Q: What does DFT (r2SCAN) give for Li2Ni6Sn7 in P3m1?
A: The total magnetic moment is 0.00 μB/formula unit.

Q: What does DFT (r2SCAN) give for rhombohedral Cu₂NiWO₆ in R3 (remark: doubtful: the run may have ended in a false, metastable or unconverged electronic or spin state)?
A: The magnetic moment per formula unit is 0.50 μB.

Task: estimate the r2SCAN+rVV10 result for monoclinic RuHBrCl₆ in C2.
Answer: total magnetic moment per formula unit 0.00 μB

Task: estimate the DFT (r2SCAN) result for trigonal ruthenium disulfide in P3̄m1 (remark: another spin order may be lower).
Answer: total spin moment per formula unit 1.30 μB

Q: What does DFT (r2SCAN) give for Nb3SiB5 in P-62m?
A: The net magnetic moment per formula unit is 0.00 μB.

Task: estimate the DFT (r2SCAN) result for tetragonal niobium oxyphosphate in P4/n.
Answer: net moment 0.00 μB per formula unit

Q: What does r2SCAN+U give for hexagonal Cu₃FeGa₂Rh₂O₉ in P6̄m2 (remark: the magnetic order is undecided)?
A: The total spin moment is 0.00 μB per formula unit.

Q: What does optB86b-vdW give for TiTeSe4 in C2/m?
A: The magnetic moment is 0.00 μB per formula unit.